Calculated properties

We ran PBEsol on trigonal LaSnSbO6 in P312 and found that its unit-cell volume (9 atoms) is 128.1 Å³. We ran HISS on tetragonal CaCdZnSi2 in I-4m2 and found that its conventional cell volume is 199.1 Å³, its number of atoms in the cell is 10 and its volume per atom is 19.91 Å³. When tetragonal MgMo2Si2 in P4/mbm is calculated with HISS+SOC, the unit cell volume (10 atoms) is 141.4 Å³. When LiTlS2 in I4/mcm is calculated with r2SCAN, the cell volume is 348.6 Å³ and the number of atoms in the cell is 16. We ran r2SCAN+rVV10 on trigonal CaY7Si8Te24 in P312 and found that its cell volume V is 1317 Å³ and its number of formula units Z is 1. When trigonal CuAu2In2 in P-3m1 is calculated with r2SCAN, the unit-cell volume (5 atoms) is 98.74 Å³. When trigonal Li3EuSb2 in P-3m1 is calculated with r2SCAN+rVV10, the cell volume (6 atoms) is 134.3 Å³ and the volume per atom is 22.38 Å³. We ran r2SCAN+rVV10 on orthorhombic TlPbTeBr in Cmcm and found that its conventional cell volume is 536.3 Å³ and its number of formula units Z is 4.